Calculated properties

crystal & symmetry & method & result \\
\hline
Ir1 Mg1 Sn3 & C2/m & r2SCAN & unscreened plasma energy of free electrons 3.31 eV; least unscreened plasma energy over polarisations 3.00 eV; lowest plasmon 14.15 eV; sunlight absorbed by an opaque piece 42 %; daylight through a 10 nm film 21 %; width of hyperbolic range 0.00 eV \\
Ag2 Ba2 Se3 & C2/m & HSE06, with r2SCAN's spin-orbit correction & computed band gap in the photodiode 2.01 eV \\